Calculated properties

compound	space group	method	mean relative phonon linewidth at 300 K (BTE, r2SCAN) [%]
Cs3KSnO4	Cc	Boltzmann equation in r2SCAN	8.20